{"compound": "Ag7Nb(SO4)6", "space_group": "R-3", "method": "r2SCAN meta-GGA", "2p orbital population per O atom (occupied states)": 4.9, "occupied O 2p band centre relative to the VBM [eV]": -4.38}
{"compound": "tetragonal ordered Hf0.5Zr0.5PdCuAl", "space_group": "#115", "method": "r2SCAN meta-GGA", "5d orbital population per Hf atom (occupied states)": 3.2, "mean energy of the filled hafnium 5d states measured from the Fermi level [eV]": -2.78, "4d orbital population per Zr atom (occupied states)": 3.2, "mean energy of the filled zirconium 4d states measured from the Fermi level [eV]": -2.53, "4d orbital population per Pd atom (occupied states)": 9.2, "mean energy of the filled palladium 4d states measured from the Fermi level [eV]": -3.92}
{"compound": "NiGe14Si17", "space_group": "Pm", "method": "r2SCAN meta-GGA", "3d orbital population per Ni atom (occupied states)": 8.8, "mean energy of the filled nickel 3d states measured from the Fermi level [eV]": -2.43, "4s orbital population per Ge atom (occupied states)": 1.3, "mean energy of the filled germanium 4s states measured from the Fermi level [eV]": -9.34, "4p orbital population per Ge atom (occupied states)": 2.8, "mean energy of the filled germanium 4p states measured from the Fermi level [eV]": -3.72}
{"compound": "monoclinic lanthanum tantalate", "space_group": "#13", "method": "r2SCAN meta-GGA", "5d orbital population per La atom (occupied states)": 1.1, "occupied La 5d band centre relative to the VBM [eV]": -2.63, "4f orbital population per La atom (occupied states)": 0.2, "occupied La 4f band centre relative to the VBM [eV]": -1.62, "5d orbital population per Ta atom (occupied states)": 2.3, "occupied Ta 5d band centre relative to the VBM [eV]": -3.29}
{"compound": "spinel Cu2GeO4", "space_group": "#141", "method": "r2SCAN meta-GGA", "2p orbital population per O atom (occupied states)": 5.1, "occupied O 2p band centre relative to the VBM [eV]": -3.64}
{"compound": "cubic InZnPd2", "space_group": "#225", "method": "r2SCAN meta-GGA", "5p orbital population per In atom (occupied states)": 2.5, "mean energy of the filled indium 5p states measured from the Fermi level [eV]": -3.64}
{"compound": "ScZr4Pd5", "space_group": "P4/mmm", "method": "r2SCAN meta-GGA", "3d orbital population per Sc atom (occupied states)": 1.7, "mean energy of the filled scandium 3d states measured from the Fermi level [eV]": -2.50, "4d orbital population per Zr atom (occupied states)": 2.9, "mean energy of the filled zirconium 4d states measured from the Fermi level [eV]": -2.36, "4d orbital population per Pd atom (occupied states)": 9.2, "mean energy of the filled palladium 4d states measured from the Fermi level [eV]": -3.80}
{"compound": "hexagonal IrLaSi", "space_group": "#194", "method": "r2SCAN meta-GGA", "3p orbital population per Si atom (occupied states)": 2.8, "mean energy of the filled silicon 3p states measured from the Fermi level [eV]": -3.33}
{"compound": "C16H11ClN2OS2", "space_group": "P-1", "method": "r²SCAN+rVV10", "2p orbital population per C atom (occupied states)": 2.8, "occupied C 2p band centre relative to the VBM [eV]": -4.68, "1s orbital population per H atom (occupied states)": 0.7, "occupied H 1s band centre relative to the VBM [eV]": -5.51, "2p orbital population per O atom (occupied states)": 4.6, "occupied O 2p band centre relative to the VBM [eV]": -3.31}
{"compound": "hexagonal InNb4C2N", "space_group": "#187", "method": "r2SCAN meta-GGA", "4d orbital population per Nb atom (occupied states)": 3.6, "mean energy of the filled niobium 4d states measured from the Fermi level [eV]": -3.59, "5s orbital population per In atom (occupied states)": 1.1, "mean energy of the filled indium 5s states measured from the Fermi level [eV]": -6.17, "5p orbital population per In atom (occupied states)": 2.1, "mean energy of the filled indium 5p states measured from the Fermi level [eV]": -3.47}
{"compound": "orthorhombic GaCu2SrSi", "space_group": "#44", "method": "r2SCAN meta-GGA", "3d orbital population per Cu atom (occupied states)": 9.8, "mean energy of the filled copper 3d states measured from the Fermi level [eV]": -3.15, "4s orbital population per Ga atom (occupied states)": 1.3, "mean energy of the filled gallium 4s states measured from the Fermi level [eV]": -6.53, "4p orbital population per Ga atom (occupied states)": 2.6, "mean energy of the filled gallium 4p states measured from the Fermi level [eV]": -3.14}
{"compound": "monoclinic K6H2I3Cl", "space_group": "#12", "method": "r²SCAN+rVV10", "3p orbital population per K atom (occupied states)": 6.0, "occupied K 3p band centre relative to the VBM [eV]": -12.97, "1s orbital population per H atom (occupied states)": 1.6, "occupied H 1s band centre relative to the VBM [eV]": -0.14, "5p orbital population per I atom (occupied states)": 5.7, "occupied I 5p band centre relative to the VBM [eV]": -1.24}
{"compound": "rhombohedral Ga3ZnZr2", "space_group": "#166", "method": "r2SCAN meta-GGA", "4p orbital population per Ga atom (occupied states)": 2.5, "mean energy of the filled gallium 4p states measured from the Fermi level [eV]": -3.80}
{"compound": "triclinic C8H8N2O", "space_group": "#2", "method": "r²SCAN+rVV10", "2p orbital population per N atom (occupied states)": 3.6, "occupied N 2p band centre relative to the VBM [eV]": -4.65}
{"compound": "monoclinic CeTl3Sb2S6", "space_group": "#12", "method": "r²SCAN+rVV10", "5s orbital population per Sb atom (occupied states)": 1.9, "mean energy of the filled antimony 5s states measured from the Fermi level [eV]": -8.88, "5p orbital population per Sb atom (occupied states)": 2.2, "3p orbital population per S atom (occupied states)": 4.6, "mean energy of the filled sulfur 3p states measured from the Fermi level [eV]": -3.55}
{"compound": "Cs4Zr3Se14", "space_group": "C2/c", "method": "r²SCAN+rVV10", "5p orbital population per Cs atom (occupied states)": 6.0, "occupied Cs 5p band centre relative to the VBM [eV]": -7.96, "4d orbital population per Zr atom (occupied states)": 2.8, "4p orbital population per Se atom (occupied states)": 4.5, "occupied Se 4p band centre relative to the VBM [eV]": -2.24}
{"compound": "orthorhombic WIn2BiO8", "space_group": "#65", "method": "r2SCAN meta-GGA", "6s orbital population per Bi atom (occupied states)": 1.5, "mean energy of the filled bismuth 6s states measured from the Fermi level [eV]": -8.88, "6p orbital population per Bi atom (occupied states)": 1.1, "mean energy of the filled bismuth 6p states measured from the Fermi level [eV]": -4.91, "5s orbital population per In atom (occupied states)": 0.5, "mean energy of the filled indium 5s states measured from the Fermi level [eV]": -6.05}
{"compound": "hexagonal GaMn3C2", "space_group": "#194", "method": "r2SCAN meta-GGA", "2p orbital population per C atom (occupied states)": 3.4, "mean energy of the filled carbon 2p states measured from the Fermi level [eV]": -5.02}
{"compound": "monoclinic Np3GdK4O12", "space_group": "#12", "method": "r²SCAN+U", "3p orbital population per K atom (occupied states)": 6.0, "occupied K 3p band centre relative to the VBM [eV]": -12.79, "5d orbital population per Gd atom (occupied states)": 1.1, "occupied Gd 5d band centre relative to the VBM [eV]": -3.50, "4f orbital population per Gd atom (occupied states)": 7.1, "occupied Gd 4f band centre relative to the VBM [eV]": -3.31}
{"compound": "monoclinic RbCuSe2O8", "space_group": "#12", "method": "r2SCAN meta-GGA", "2p orbital population per O atom (occupied states)": 4.8, "occupied O 2p band centre relative to the VBM [eV]": -2.33}
{"compound": "trigonal Al2InLa3", "space_group": "#164", "method": "r2SCAN meta-GGA", "5p orbital population per In atom (occupied states)": 1.9, "mean energy of the filled indium 5p states measured from the Fermi level [eV]": -1.53, "3p orbital population per Al atom (occupied states)": 1.9, "mean energy of the filled aluminum 3p states measured from the Fermi level [eV]": -1.46}
{"compound": "orthorhombic In2Ca5Sb6", "space_group": "#55", "method": "r²SCAN+rVV10", "5s orbital population per In atom (occupied states)": 1.1, "occupied In 5s band centre relative to the VBM [eV]": -6.45, "5p orbital population per In atom (occupied states)": 2.1, "5s orbital population per Sb atom (occupied states)": 1.7, "occupied Sb 5s band centre relative to the VBM [eV]": -9.11, "5p orbital population per Sb atom (occupied states)": 4.3}
{"compound": "Ta6WAl", "space_group": "Pm-3", "method": "r2SCAN meta-GGA", "5d orbital population per Ta atom (occupied states)": 4.0, "mean energy of the filled tantalum 5d states measured from the Fermi level [eV]": -1.98, "5d orbital population per W atom (occupied states)": 4.9, "mean energy of the filled tungsten 5d states measured from the Fermi level [eV]": -2.09, "3p orbital population per Al atom (occupied states)": 2.4, "mean energy of the filled aluminum 3p states measured from the Fermi level [eV]": -2.89}
{"compound": "tetragonal Pd4MgBa2Sb3", "space_group": "#115", "method": "r2SCAN meta-GGA", "5p orbital population per Ba atom (occupied states)": 6.0, "mean energy of the filled barium 5p states measured from the Fermi level [eV]": -13.47, "4d orbital population per Pd atom (occupied states)": 9.5, "mean energy of the filled palladium 4d states measured from the Fermi level [eV]": -3.09, "5s orbital population per Sb atom (occupied states)": 1.7, "mean energy of the filled antimony 5s states measured from the Fermi level [eV]": -9.64}
{"compound": "tetragonal Ag4Y3", "space_group": "#139", "method": "r2SCAN meta-GGA", "4d orbital population per Y atom (occupied states)": 2.2, "mean energy of the filled yttrium 4d states measured from the Fermi level [eV]": -1.65, "4d orbital population per Ag atom (occupied states)": 9.8, "mean energy of the filled silver 4d states measured from the Fermi level [eV]": -5.11}
{"compound": "monoclinic CaCoP2O8", "space_group": "#12", "method": "r²SCAN+U", "3d orbital population per Co atom (occupied states)": 6.7, "mean energy of the filled cobalt 3d states measured from the Fermi level [eV]": -4.77, "3p orbital population per P atom (occupied states)": 1.0, "mean energy of the filled phosphorus 3p states measured from the Fermi level [eV]": -4.96, "2p orbital population per O atom (occupied states)": 5.0, "mean energy of the filled oxygen 2p states measured from the Fermi level [eV]": -2.86}
{"compound": "LiCd2IO6", "space_group": "R-3", "method": "r2SCAN meta-GGA", "4d orbital population per Cd atom (occupied states)": 9.9, "occupied Cd 4d band centre relative to the VBM [eV]": -6.34, "5p orbital population per I atom (occupied states)": 1.4, "occupied I 5p band centre relative to the VBM [eV]": -6.03, "2p orbital population per O atom (occupied states)": 5.1, "occupied O 2p band centre relative to the VBM [eV]": -2.32}
{"compound": "hexagonal BiHf4SbAs2", "space_group": "#187", "method": "r2SCAN meta-GGA", "5d orbital population per Hf atom (occupied states)": 3.2, "mean energy of the filled hafnium 5d states measured from the Fermi level [eV]": -3.00, "6s orbital population per Bi atom (occupied states)": 1.6, "mean energy of the filled bismuth 6s states measured from the Fermi level [eV]": -11.55, "6p orbital population per Bi atom (occupied states)": 3.6, "mean energy of the filled bismuth 6p states measured from the Fermi level [eV]": -3.16}
{"compound": "CuUF6", "space_group": "P-1", "method": "r²SCAN+U", "3d orbital population per Cu atom (occupied states)": 9.2, "occupied Cu 3d band centre relative to the VBM [eV]": -2.54, "6d orbital population per U atom (occupied states)": 1.1, "occupied U 6d band centre relative to the VBM [eV]": -5.97, "5f orbital population per U atom (occupied states)": 2.6, "occupied U 5f band centre relative to the VBM [eV]": -1.56}
{"compound": "monoclinic CsAs2Te", "space_group": "#11", "method": "r²SCAN+rVV10", "5p orbital population per Cs atom (occupied states)": 6.0, "occupied Cs 5p band centre relative to the VBM [eV]": -8.37, "4s orbital population per As atom (occupied states)": 1.7, "occupied As 4s band centre relative to the VBM [eV]": -10.49, "4p orbital population per As atom (occupied states)": 3.3, "occupied As 4p band centre relative to the VBM [eV]": -3.23}
{"compound": "Cs2Th2Se5", "space_group": "Cmce", "method": "r²SCAN+rVV10", "5p orbital population per Cs atom (occupied states)": 6.0, "occupied Cs 5p band centre relative to the VBM [eV]": -8.33, "6d orbital population per Th atom (occupied states)": 2.3, "5f orbital population per Th atom (occupied states)": 0.6, "occupied Th 5f band centre relative to the VBM [eV]": -1.44, "4p orbital population per Se atom (occupied states)": 4.7}
{"compound": "CoVO4", "space_group": "C2/m", "method": "r²SCAN+U", "3d orbital population per Co atom (occupied states)": 7.1, "occupied Co 3d band centre relative to the VBM [eV]": -2.28, "3d orbital population per V atom (occupied states)": 2.9, "occupied V 3d band centre relative to the VBM [eV]": -3.79, "2p orbital population per O atom (occupied states)": 4.8, "occupied O 2p band centre relative to the VBM [eV]": -3.23}